NbTi$_5$ in Cmmm | r²SCAN | hull distance: 70 meV atom⁻¹ | atomization energy per atom: 4.91 eV/atom | DOS at E$_F$: 1.25 per eV per atom | bare Sommerfeld coefficient: 17.70 mJ/(mol K²) | theoretical density: 5.19 g/cm3